Simulation summary

Task: estimate the derived from AMSET without the carriers' screening of phonons (r2SCAN's bands fitted to HSE06's, with spin-orbit coupling), and from the phonons' Boltzmann equation (r2SCAN+rVV10) result for Ba3CeSe7 (Imm2).
Answer: peak p-type ZT at 600 K with the lattice thermal conductivity scaled from 300 K 0.13